DFT results

## LaB2O4F [No. 61], temp. 300 K
DFT (r2SCAN) results
3rd-order/2nd-order force ratio in percent for thermal displacements with classical statistics: 13

## YScIn2N4(010) surface [No. 11], t_film = 8.3 Å
DFT (LDA) results
E_vac − E_CBM: 4.3 eV